[PBEsol] MoN₅Ti₄ (I4/mmm): unit cell volume (20 atoms) = 188.1 Å³, volume per atom = 9.406 Å³
[MACE-MPA-0+D3(BJ) (machine-learned potential)] O₈Si₂TiZr (I-4): volume of the conventional unit cell (24 atoms) = 227.8 Å³
[PBEsol] La2Ru3Pt (R-3m): conventional cell volume (hexagonal axes, Z = 3) = 333.6 Å³
[r2SCAN] Ga₂S₆Sr₃ (I4/mmm): unit cell volume (Z = 2) = 526.3 Å³, volume per atom = 23.92 Å³